Calculated properties

| Formula | Space group | Method | Result |
|---|---|---|---|
| TbCuPb | P6_3mc | DFT-r2SCAN | minimum copper–lead bond distance d_min 2.74 Å; minimum terbium–copper bond distance d_min 2.93 Å |
| LuIrH3 | Cmcm | DFT-r2SCAN | minimum iridium–hydrogen bond distance d_min 1.66 Å; minimum lutetium–hydrogen bond distance d_min 2.31 Å |
| C15H16O2S2 | P-1 | r2SCAN+rVV10 | minimum carbon–hydrogen bond distance d_min 1.08 Å; C–C nearest-neighbor distance 1.36 Å; minimum carbon–oxygen bond distance d_min 1.36 Å; minimum carbon–sulfur bond distance d_min 1.75 Å |
| Ni2ZnAs | P2_1/c | DFT-r2SCAN | minimum nickel–arsenic bond distance d_min 2.28 Å; minimum nickel–zinc bond distance d_min 2.41 Å |
| IrSi3P3 | P1 | DFT-r2SCAN | P–P nearest-neighbor distance 2.21 Å; minimum silicon–phosphorus bond distance d_min 2.26 Å; minimum iridium–silicon bond distance d_min 2.37 Å |
| HfZrRhIr | F-43m | DFT-r2SCAN | minimum hafnium–rhodium bond distance d_min 2.83 Å; minimum zirconium–iridium bond distance d_min 2.83 Å; minimum zirconium–rhodium bond distance d_min 2.83 Å |
| Sr3CaSi8 | R32 | DFT-r2SCAN | Si–Si nearest-neighbor distance 2.37 Å; minimum calcium–silicon bond distance d_min 3.20 Å; minimum strontium–silicon bond distance d_min 3.22 Å |
| InTe | P4/m | r2SCAN+rVV10 | In–In nearest-neighbor distance 2.77 Å; minimum indium–tellurium bond distance d_min 2.82 Å |
| K2Zn3O4 | C2/c | DFT-r2SCAN | minimum zinc–oxygen bond distance d_min 1.93 Å; minimum potassium–oxygen bond distance d_min 2.68 Å |
| Nb2CuGa3 | P6_3/mmc | DFT-r2SCAN | minimum copper–gallium bond distance d_min 2.49 Å; Ga–Ga nearest-neighbor distance 2.49 Å; Nb–Nb nearest-neighbor distance 2.89 Å |
| MgMnGeO4 | Imma | r2SCAN+U | minimum germanium–oxygen bond distance d_min 1.85 Å; minimum magnesium–oxygen bond distance d_min 1.96 Å; minimum manganese–oxygen bond distance d_min 2.12 Å |
| P | Imma | DFT-r2SCAN | P–P nearest-neighbor distance 2.25 Å |